Task: estimate the r2SCAN + spin-orbit coupling result for n-type conduction in monoclinic In₂TeSe₂ [C2/m] (remark: The undoped crystal's own electrons and holes change the coefficient by 10 μV/K or more up to 10¹⁹ per cm³ at 900 K, and the second set's often at heavier doping and lower temperature too. Those values hang on the gap, and on giving electrons and holes the same relaxation time. r2SCAN usually makes a gap too narrow. HSE06 gives these bands a gap of 0.91 eV).
Answer: maximum PF/τ at room temperature with a Seebeck coefficient of at least 100 μV/K in magnitude 11 ×10¹⁰ W/(m K² s)

Q: What does r2SCAN + spin-orbit coupling give for n-type conduction in yavapaiite-type BaGeP₂O₈?
A: The maximum S²σ/τ at room temperature is 6.9 ×10¹⁰ W/(m K² s), the maximum S²σ/τ at 600 K is 19 ×10¹⁰ W/(m K² s) and the maximum S²σ/τ at 900 K is 30 ×10¹⁰ W/(m K² s).